Calculated properties

formula & method & static dielectric constant ε$_0$ & expt. \\
\hline
rock-salt caesium fluoride & HSE06+D3 & 8.2 & static permittivity 8.22 (NaCl structure, 350 K) \\